Calculated properties

MoReTe4 (P-6m2, No. 187) / r²SCAN+rVV10 / unit cell volume (Z = 1) 156.7 Å³ / volume per atom 26.12 Å³
Al2PAs (R3m, No. 160) / PBE+D3(BJ) / unit cell volume (hexagonal axes) 258.4 Å³ / number of formula units Z 3 / volume per atom 21.53 Å³
Au2Ag3Zn6 (C2/m, No. 12) / SevenNet-l3i5 (machine-learned potential) / unit cell volume 380.0 Å³ / number of atoms in the cell 22
ZnInTe (Pc, No. 7) / r²SCAN+rVV10 / unit cell volume 1332 Å³ / number of formula units Z 16
Li2TiCl6 (R-3) / rev-vdW-DF2 / unit cell volume (hexagonal axes, Z = 3) 567.0 Å³ / volume per atom 21.00 Å³
KCN (Imm2, No. 44) / r2SCAN / unit cell volume 135.8 Å³ / number of atoms in the cell 6
SmHgW2O8 (P-1, No. 2) / r2SCAN / unit cell volume (Z = 2) 371.3 Å³
CaRhO (P42/mmc) / PBEsol / unit cell volume 91.51 Å³ / number of formula units Z 2
NiO (P63/mmc, No. 194) / HSE06 / unit cell volume 36.72 Å³ / number of atoms in the cell 4
LiAlSn2F12 (P-1, No. 2) / r2SCAN / unit cell volume (Z = 2) 395.5 Å³
orthorhombic perovskite BaZrS3 / r²SCAN+rVV10 / unit cell volume 497.2 Å³ / number of formula units Z 4
LiScAs2O7 (C2, No. 5) / MACE-MPA-0 (machine-learned potential) / unit cell volume 285.7 Å³ / number of formula units Z 2
ordered Mg0.375Hg0.625S (R3m, No. 160) / MACE-MPA-0 (machine-learned potential) / unit cell volume (hexagonal axes) 1232 Å³ / number of atoms in the cell 48
IrCo5Ni (Cmcm) / PBEsol / unit cell volume (28 atoms) 306.8 Å³
Cu4AuZn (P21/m) / r2SCAN / unit cell volume (Z = 2) 153.6 Å³ / volume per atom 12.80 Å³
NaGaSSe (P3m1) / PBE+D3(BJ) / unit cell volume 203.3 Å³ / number of atoms in the cell 8
FeCo2S4 (Fd-3m, No. 227) / RPBE / unit cell volume 823.9 Å³ / number of formula units Z 8 / volume per atom 14.71 Å³
Pb5Si3 (Amm2) / N12 / unit cell volume 514.1 Å³ / number of formula units Z 2 / volume per atom 32.13 Å³
NpRu2Si2 (I4/mmm, No. 139) / rMS-RPBEl / unit cell volume 162.6 Å³ / number of formula units Z 2
Co4ZnSi3 (R3, No. 146) / PET-OMat-S (machine-learned potential) / unit cell volume (hexagonal axes) 269.3 Å³ / number of atoms in the cell 24
Rb3Sc2Br9 (P63/mmc, No. 194) / r²SCAN+rVV10 / unit cell volume 910.8 Å³ / number of atoms in the cell 28
ZnGaSbTe (Pmm2, No. 25) / r²SCAN+rVV10 / unit cell volume 339.8 Å³ / number of atoms in the cell 12
alpha-Pt2Si / RPBE / unit cell volume (Z = 2) 96.79 Å³
La3Ni2Ge2 (Immm, No. 71) / HSE03+SOC / unit cell volume 332.2 Å³ / number of atoms in the cell 14 / volume per atom 23.73 Å³
SrRu2GeAs (I4mm) / PET-OMat-S (machine-learned potential) / unit cell volume 197.0 Å³ / number of formula units Z 2
Zr3MoRu2Si3 (Amm2, No. 38) / PET-OMat-S (machine-learned potential) / unit cell volume 293.0 Å³ / number of atoms in the cell 18
Ti2CuB2 (P4/mbm) / optB86b-vdW / unit cell volume 107.1 Å³ / number of formula units Z 2
TlCoGaO4 (Imma) / r²SCAN+U / unit cell volume (28 atoms) 335.7 Å³ / volume per atom 11.99 Å³
RbMnSb (P4/nmm, No. 129) / PET-OMat-S (machine-learned potential) (remark: not the ground state) / unit cell volume 200.6 Å³ / number of formula units Z 2 / volume per atom 33.43 Å³
TiMo5RuAg (Pmm2, No. 25) / PET-MAD-S 1.6 (machine-learned potential) / unit cell volume (Z = 1) 123.6 Å³
Cu3Al (Imm2, No. 44) / PBEsol / unit cell volume 96.38 Å³ / number of atoms in the cell 8 / volume per atom 12.05 Å³
SrZrO3 (C2/m, No. 12) / SCAN+rVV10 / unit cell volume (Z = 4) 304.3 Å³ / volume per atom 15.22 Å³